{"formula": "ReO3-type F₃Sc", "xc": "DFT-r2SCAN", "cell volume V (4 atoms) [Å³]": 65.36}
{"formula": "monoclinic CuP₂", "sg": "P2₁/c", "xc": "optB86b-vdW", "volume of the conventional unit cell (12 atoms) [Å³]": 193.1}
{"formula": "rhombohedral MnNaO₄P", "sg": "R-3", "xc": "r2SCAN+U", "volume of the conventional unit cell (hexagonal axes) [Å³]": 554.4, "number of atoms in the cell": 42}
{"formula": "Ca5TlSi2", "sg": "I4/mcm", "xc": "DFT-r2SCAN", "unit-cell volume [Å³]": 921.3, "number of formula units Z": 4}
{"formula": "tetragonal Al₈Mg₁₅Ni₇O₁₅", "sg": "P4/mmm", "xc": "DFT-PBEsol", "cell volume V (Z = 1) [Å³]": 463.0}
{"formula": "Pd2PtAu", "sg": "P4/mmm", "xc": "PBEsol+SOC", "unit cell volume [Å³]": 60.84, "number of formula units Z": 1, "volume per atom [Å³]": 15.21}
{"formula": "rhombohedral HfO₃Sr", "sg": "R-3", "xc": "r2SCAN+D3(BJ)-ATM", "unit cell volume (hexagonal axes) [Å³]": 440.8, "number of atoms in the cell": 30}
{"formula": "orthorhombic TaV₂", "sg": "Cmmm", "xc": "DFT-PBEsol", "cell volume V (12 atoms) [Å³]": 175.8}
{"formula": "RuBiFe2O6", "sg": "R3", "xc": "MACE-MPA-0 (machine-learned potential)", "volume of the unit cell (hexagonal axes, 30 atoms) [Å³]": 370.6}
{"formula": "hexagonal Bi2Ge2Te5", "sg": "P-3m1", "xc": "r2SCAN+D4", "unit-cell volume [Å³]": 281.7, "number of formula units Z": 1}
{"formula": "YScO3", "sg": "Pnma", "xc": "DFT-PBEsol", "unit cell volume [Å³]": 241.1, "number of formula units Z": 4}
{"formula": "MnScF6", "sg": "C2/c", "xc": "r2SCAN+U", "unit cell volume (Z = 8) [Å³]": 874.9}